Simulation summary

We ran DFT-PBEsol on rock-salt InAs (Fm-3m, No. 225) (-1% isotropic strain within the (001) plane) and found that its lowest zone-center optical phonon frequency (negative if imaginary) is 113.0 cm-1.
When Hf3Ti7Ga3Sb3 (P-62m, No. 189) is calculated with DFT (r2SCAN), the mass per unit volume is 8.17 g/cm3, the energy relative to competing phases is 45 meV/atom, the atomisation energy per atom is 4.81 eV per atom and the N(EF) is 0.52 per eV per atom.
When Br3F (Cmc2_1, No. 36) is calculated with PET-MAD-S 1.6+D3(BJ) (machine-learned potential), the atomic volume is 27.5 Å^3/atom.
When Pd3PtCu6 (P21/m) is calculated with DFT (r2SCAN), the product of resistivity and electron mean free path along the least favourable axis is 15.9 ×10⁻¹⁶ Ω m².
When FrBe2(BO3)F2 (R32, No. 155) is calculated with r2SCAN shifted to the HSE06 gap, the optical absorption edge at 1 μm⁻¹ (direct transitions only) is 8.02 eV, the calculated E_onset − Eg is 0.74 eV, the optical absorption edge at 10 μm⁻¹ (direct transitions only) is 9.14 eV, the α_direct at λ = 589 nm is 0.00 per μm and the ideal solar cell efficiency η (thickness L = 0.5 μm, direct absorption) is 0.0 %.
When SrNi (R-3m) is calculated with r2SCAN+rVV10, the Bader partial charge averaged over Sr sites is 0.87 e and the Bader partial charge averaged over Ni sites is -0.87 e.
We ran DFT-PBEsol on Tm6CoBi2 (P-62m, No. 189) and found that its formation energy is -0.50 eV per atom.
We ran r2SCAN shifted to the HSE06 gap + spin-orbit coupling on LiBi3O4At2 (Amm2, No. 38) and found that its calculated E_onset − Eg is 0.08 eV, its optical absorption edge at 10 μm⁻¹ (direct transitions only) is 2.15 eV, its α_direct at λ = 589 nm is 9.5 per μm and its ideal solar cell efficiency η (thickness L = 0.5 μm, direct absorption) is 28.2 %.